First-principles data

[SCAN] Mo-Ir-Rh compound Mo2IrRh (Cmmm): atomic volume = 14.4 A^3/atom
[DFT-r2SCAN] CuSbSe (Pbcn): atomic volume = 24.8 A^3/atom
[DFT-r2SCAN] Mg-Pd-Bi compound Mg3Pd4Bi (R-3m): occupation n_4d per Pd atom = 9.6, occupied Pd 4d band centre relative to EF = -3.09 eV, occupation n_6s per Bi atom = 1.8, occupied Bi 6s band centre relative to EF = -11.37 eV, occupation n_6p per Bi atom = 3.7, occupied Bi 6p band centre relative to EF = -3.79 eV
[DFT (LDA)] alpha-Sr2VO4 (I4/mmm): magnetic moment per atom = 0.11 μB per atom
[DFT-r2SCAN] Mn-Co-Al compound MnCoAl5 (P4/mmm): calculated density = 4.01 g/cc, energy above the convex hull of competing phases = 47 meV/atom, atomisation energy per atom = 3.98 eV atom⁻¹, DOS(EF) = 0.28 per eV per atom
[DFT-r2SCAN] YAM (Al2Y4O9), point defect V_Al^{0}, site 4e at 0.46 0.17 0.12, Al-rich: formation energy before geometry optimization = 13.17 eV, Δμ_tot = 1 μ_B
[r²SCAN+rVV10] Ta(110)/ZrSe3(001) interface: shortest nearest-neighbour distance across the interface = 2.51 Å, dipole potential step across the interface = 0.18 eV
[optB86b-vdW] Ba2SeTe (110) surface (P4/mmm), 13.5 Å film: E_vac − E_CBM = 2.74 eV
[WC] Cr-Al compound CrAl12 (Im-3), (001) slab, 11.2 Å film (remark: doubtful: it includes the strain energy of another functional's geometry): surface energy = 1.31 J m-2
[r²SCAN+rVV10] MnTe (manganese telluride) (Pnma): conduction-band effective mass = 2.60 m₀
[r²SCANh] Ga2Be4Ge3SiN10 (P21): computed smallest direct gap = 4.70 eV, calculated density = 4.97 g/cc
[DFT-r2SCAN] LiO (lithium oxide) (P42/mnm): lattice constant a = 4.728 Å, cell parameter along the c axis = 3.437 Å
[r²SCAN+rVV10] Ta16.7Zr12.1La2.2O69.1 glass (remark: a learned potential made the glass): mass density (ρ) = 6.921 g/cc, elastic modulus (E) = 107.271 GPa, mean cation coordination number = 6.109, mean nearest-neighbour bond distance = 2.082 Å, energy of formation ΔEf = -3.316 eV atom⁻¹
[DFT-r2SCAN] LaBiO2Se (P21/m), at 300 K: a-axis κph within one 100 nm crystallite = 1.2 W/mK, phonon thermal conductivity in the b direction inside one 100 nm grain = 3.4 W/mK, c-axis lattice thermal conductivity of a single 100 nm grain = 2.2 W/mK
[DFT-r2SCAN] Sr4Rh7P6 (Im-3m): occupation n_4d per Rh atom = 8.4, occupied Rh 4d band centre relative to EF = -2.67 eV, occupation n_3p per P atom = 3.8, occupied P 3p band centre relative to EF = -4.04 eV
[r²SCAN+rVV10] NbSeS (P63/mmc), random alloy: E_f = -1.11 eV atom⁻¹